First-principles data

| compound | space group | case | method | remark | γ [mJ/(mol K²)] | measured |
|---|---|---|---|---|---|---|
| tetragonal Cr5 Ir1 | No. 123 | - | PBEsol+DMFT | - | 31.080 | - |
| orthorhombic Co2 Ge1 Ru1 Si2 | No. 38 | +1% uniaxial strain along [001] | PBEsol+DMFT | - | 18.606 | - |
| hexagonal Co6 Ir1 Pt1 | No. 187 | - | PBEsol+DMFT | - | 107.20 | - |
| cubic Ni4 Sb1 Zr1 | No. 216 | +1.2% biaxial strain in the (001) plane | PBEsol+DMFT | - | 43.500 | - |
| monoclinic N3 Nb1 Ti1 Zr1 | No. 15 | - | PBEsol+DMFT | - | 6.726 | - |
| orthorhombic C4 Fe1 Sc3 (010) | No. 71 | 4.3 Å film | PBEsol+DMFT | - | 11.784 | - |
| orthorhombic Co2 In1 Nd1 | No. 51 | - | PBEsol+DMFT | doubtful: differences from other cells or methods may come from unequal k-meshes, smearings or other settings | 31.368 | - |
| cubic Nb3 Ru1 | No. 225 | - | PBEsol+DMFT | - | 5.984 | - |
| NbCo2 | P63/mmc | - | PBEsol+DMFT | - | 15.921 | NbCo2 (MgCu2 type, Fd-3m): Sommerfeld coefficient 18.9 mJ/(mol K²) |
| Sc2Ni6Si | P-3m1 | (0001) surface, 5.3 Å film | PBEsol+DMFT | - | 23.607 | - |
| VW | Pm-3m | - | PBEsol+DMFT | - | 4.636 | - |
| tetragonal Co2 Ir1 Si3 | No. 123 | - | PBEsol+DMFT | - | 14.904 | - |
| TiAgGa | P63/mmc | - | PBEsol+DMFT | - | 10.677 | - |
| Ir2CoNiSi2 | P3m1 | - | PBEsol+DMFT | - | 11.244 | - |
| cubic Ag1 Hf2 Ni1 | No. 225 | - | PBEsol+DMFT | - | 11.216 | - |
| tetragonal Al2 Fe1 Sc1 | No. 123 | - | PBEsol+DMFT | - | 18.704 | - |
| orthorhombic Hf2 N2 Sn1 Ti1 Zn2 | No. 38 | - | PBEsol+DMFT | - | 12.160 | - |
| CoRh2Pt | I-4m2 | - | PBEsol+DMFT | - | 37.740 | - |
| orthorhombic Cu1 La1 Ni1 Y1 (010) | No. 38 | 3.8 Å film | PBEsol+DMFT | - | 6.884 | - |
| beta-Cr2N | P-31m | - | PBEsol+DMFT | - | 12.366 | - |
| tetragonal Ni1 Pt2 Y1 | No. 123 | - | PBEsol+DMFT | - | 18.804 | - |
| TiCo2Al2 | I4/mmm | - | PBEsol+DMFT | - | 49.760 | - |
| hexagonal C40 titanium disilicide (TiSi2) | - | at 1.5 GPa | PBEsol+DMFT | - | 3.210 | TiSi2 (face-centred orthorhombic, Fddd) at ambient pressure: Sommerfeld coefficient 3.36 mJ/(mol K²) (single crystal, low-temperature heat capacity) |
| monoclinic nickel monoaluminide (NiAl) | No. 12 | - | PBEsol+DMFT | - | 2.046 | - |
| cubic Au1 Nb3 | No. 223 | - | PBEsol+DMFT | - | 20.500 | Sommerfeld coefficient 22.84 mJ/(mol K²) (A15) |
| rhombohedral Ni3 Te4 | No. 166 | at 10 GPa | PBEsol+DMFT | - | 13.328 | - |
| tetragonal Al1 Hf1 Pt1 Rh1 | No. 119 | - | PBEsol+DMFT | - | 1.504 | - |
| paramontroseite vanadium dioxide (VO2) | - | +2% biaxial strain in the (001) plane, other dimensions held | PBEsol+DMFT | - | 29.706 | - |
| hcp iron (Fe) | No. 194 | - | PBEsol+DMFT | - | 4.307 | Fe (Im-3m): Sommerfeld coefficient 4.98 mJ/(mol K²) (low temperature, low-temperature heat capacity) |
| trigonal Co2 Cu3 In5 | No. 156 | at 8 GPa | PBEsol+DMFT | - | 38.06 | - |
| orthorhombic Br1 I5 Ti2 | No. 38 | - | PBEsol+DMFT | - | 47.304 | - |
| tetragonal Al1 Au2 Pd2 | No. 139 | - | PBEsol+DMFT | - | 3.610 | - |